DFT results

BiRb2HBr6 in Cm | r2SCAN+rVV10 | field gradient Vzz (Rb): 1.33 ×10²¹ V/m² | field gradient's asymmetry (Rb): 0.48 | quadrupole coupling size (Rb): 4.31 MHz | highest NQR line (Rb): 2.24 MHz | field gradient Vzz (Bi): -6.07 ×10²¹ V/m² | field gradient's asymmetry (Bi): 0.28
C8H5NO5 in P21/c | r2SCAN+rVV10 | field gradient Vzz (N): -2.31 ×10²¹ V/m² | field gradient's asymmetry (N): 0.19 | quadrupole coupling size (N): 1.14 MHz | highest NQR line (N): 0.909 MHz
Nb3V3Rh2 in R32 | DFT-r2SCAN | field gradient Vzz (Nb): 10.3 ×10²¹ V/m² | field gradient's asymmetry (Nb): 0.02 | quadrupole coupling size (Nb): 79.5 MHz | highest NQR line (Nb): 13.2 MHz | field gradient Vzz (V): 0.87 ×10²¹ V/m² | field gradient's asymmetry (V): 0.01
CuPdYSi2 in I-4m2 | DFT-r2SCAN | field gradient Vzz (Y): 1.02 ×10²¹ V/m² | field gradient's asymmetry (Y): 0.00 | field gradient Vzz (Pd): -1.43 ×10²¹ V/m² | field gradient's asymmetry (Pd): 0.00 | quadrupole coupling size (Pd): 22.8 MHz | highest NQR line (Pd): 6.84 MHz